Computed values

Mobile electrons in Al2GeS (space group I-42d) was studied in HSE06 with spin–orbit coupling, where its Seebeck coefficient α for a doping density of 1e+18/cm³ at 900 K equals -590 μV/K, its Seebeck coefficient α for a doping density of 1e+19/cm³ at 900 K equals -393 μV/K, its Seebeck coefficient α for a doping density of 1e+20/cm³ at 900 K equals -209 μV/K and its Seebeck coefficient α for a doping density of 1e+21/cm³ at 900 K equals -76 μV/K.

Within HSE06 with spin–orbit coupling, mobile electrons in Al2CaSi2 (space group P-3m1) is found to have a Seebeck coefficient α for a doping density of 1e+18/cm³ at 900 K of -51 μV/K, a Seebeck coefficient α for a doping density of 1e+19/cm³ at 900 K of -54 μV/K, a Seebeck coefficient α for a doping density of 1e+20/cm³ at 900 K of -79 μV/K and a Seebeck coefficient α for a doping density of 1e+21/cm³ at 900 K of -74 μV/K.